cubic Ir(111)/cubic CdS(111)A by r2SCAN+rVV10 => shortest film–substrate distance 2.24 Å, interface dipole -0.04 eV
CuTiNS (R-3m) by DFT (PBEsol) => V/N 12.5 A^3/atom
K2CaI2Cl2 (I4/mmm) by r2SCAN+rVV10 shifted to the HSE06 gap => n_∞ 1.74, high-frequency dielectric constant 3.02, n(589 nm) 1.77, long-wavelength refractive-index anisotropy 0.034, optical birefringence at 589 nm 0.039, Abbe number (ν_d) 29
ScTaN2 (R3m) by DFT (r2SCAN) => PDOS(E_F) of scandium 3d orbitals per eV per atom of Sc 0.011, PDOS(E_F) of tantalum 5d orbitals per eV per atom of Ta 0.004, PDOS(E_F) of nitrogen 2p orbitals per eV per atom of N 0.001
Rb2Ag2ZrSe2S2 (C2) by r2SCAN+rVV10 shifted to the HSE06 gap => threshold energy for direct absorption of 1 per micrometer 3.20 eV, calculated energy difference ΔE (absorption onset minus band gap) 0.44 eV, threshold energy for direct absorption of 10 per micrometer 3.56 eV, direct optical absorption coefficient α at λ = 589 nm 0.00 per μm, maximum theoretical PV efficiency for a 0.5-micrometer-thick absorber (direct absorption only) 2.3 %
Y2Zr3Si4 (P21/c) by DFT (r2SCAN) => PDOS(E_F) of yttrium 4d orbitals per eV per atom of Y 0.71, PDOS(E_F) of zirconium 4d orbitals per eV per atom of Zr 1.06, PDOS(E_F) of silicon 3p orbitals per eV per atom of Si 0.12
Sr2FeRuO6 (Fm-3m) by r2SCAN + SOC => m_orb(O) for M ∥ [1 1 −1] 0.003 μ_B, m_orb(O) for M ∥ [1 −1 0] 0.003 μ_B
AgCu2S2O10 (C2/m) by N12 (remark: doubtful: a label or description may not fit the structure that was computed) => V/N 12.6 A^3/atom
Os2Ge3 (Pbcn) by DFT (r2SCAN) => calculated E_gap 0.90 eV
Nb4C2PS (P-6m2) by DFT (r2SCAN) => 4d-projected electron count per Nb site in the occupied bands 4.1, occupied Nb 4d band center relative to the Fermi level -4.03 eV, 2p-projected electron count per C site in the occupied bands 3.2, occupied C 2p band center relative to the Fermi level -4.87 eV, 3p-projected electron count per P site in the occupied bands 3.6, occupied P 3p band center relative to the Fermi level -4.19 eV
CsErZnSe3 (Cmcm), Se vacancy (VSe), 8f (0, 0.38, 0.56), growth conditions giving the lowest defect formation energy by r2SCAN+rVV10 with HSE06 band edges (remark: further charges may be stable) => defect formation energy E^f for a mid-gap Fermi level 1.62 eV
C7H11N3O (P21/m) by r2SCAN+rVV10 => m*_DOS (electrons) 7.5 mₑ, effective density of states in the conduction band at 300 K 5.1e+20 per cm³, energy separation between the two lowest conduction bands 0.00 eV, hole effective mass 11 mₑ, m_h* (DOS) 12 mₑ, effective DOS N_v (T = 300 K) 1.1e+21 per cm³
Ba2Cu2ThS5 (C2/m), (1 0 0) surface, Ba-terminated, with S beneath, from the bulk band edges by DFT (r2SCAN) => surface electron affinity (EA) 2.78 eV
PtSn(NH3)4Cl6 (Cmce) by r2SCAN+rVV10 => mean Bader basin volume V_Bader of Pt 23.5 Å3, mean Bader basin volume V_Bader of Sn 12.3 Å3, mean Bader basin volume V_Bader of N 13.9 Å3, mean Bader basin volume V_Bader of H 3.5 Å3, mean Bader basin volume V_Bader of Cl 31.3 Å3
amorphous Si76Zr24 oxide by r2SCAN+rVV10 (remark: a learned potential made the glass) => mass density ρ_m 2.845 g/cc, Young modulus 65.165 GPa, ⟨CN_cation⟩ 4.342, average distance between bonded atoms 1.750 Å, formation energy per atom -3.090 eV/atom
LaRhPdSn (P-3m1) by DFT (r2SCAN) => electric field gradient V_zz at Pd 6.36 ×10²¹ V/m², η_Q(Pd) 0.00, Pd quadrupolar coupling constant C_Q (absolute value) 102 MHz, highest zero-field quadrupole resonance frequency of the Pd nuclei 30.5 MHz